| crystal | symmetry | theory | result |
|---|---|---|---|
| Li5Mn2O2F8 | P1 | r2SCAN+U | unit-cell volume (17 atoms) 175.4 Å³; volume per atom 10.32 Å³ |
| molybdenum vanadium nitride MoVN₂ | #123 | SevenNet-0 (machine-learned potential) | unit-cell volume 37.97 Å³; number of atoms in the cell 4 |
| B2 PdCu | - | rVV10 | unit-cell volume 27.91 Å³; number of formula units Z 1 |
| yttrium tantalate | #115 | PBEsol | unit-cell volume 67.19 Å³; number of atoms in the cell 6 |